First-principles data

Q: What does hybrid DFT (HSE06) give for Ga2GeO4(OH)2 (Pna21)?
A: The calculated energy band gap is 4.9 eV.

Task: estimate the DFT (r2SCAN) result for LaPtZn2Si (Imm2).
Answer: nearest-neighbour bond length d(Pt–Si) 2.44 angstrom, nearest-neighbour bond length d(Zn–Si) 2.47 angstrom and nearest-neighbour bond length d(La–Pt) 3.24 angstrom

Q: What does DFT (r2SCAN) give for ScHfNi2Sn2 (P3m1)?
A: The scandium 3d occupation number per atom is 1.9, the occupied Sc 3d band centre relative to EF is -1.80 eV, the hafnium 5d occupation number per atom is 3.1, the occupied Hf 5d band centre relative to EF is -2.18 eV, the nickel 3d occupation number per atom is 8.9 and the occupied Ni 3d band centre relative to EF is -1.76 eV.

Task: estimate the DFT-PBEsol result for Sn4STe3 (R-3m) (under uniaxial strain of +1% in the [11-20] direction) (remark: without LO-TO splitting).
Answer: highest optical phonon frequency at Γ 183 cm-1